Simulation summary

compound & symmetry & functional & remark & energy of mixing from TiMoN and TiNbN in the P4/nmm structure [meV/atom] \\
\hline
Mo$_{3}$NbTi$_{4}$N$_{4}$ & I4mm & SevenNet-l3i5 (machine-learned potential) & doubtful: the cells may differ in a second way, such as a distortion that only some of them made, so their differences needn't come from the stated change & 34.91 \\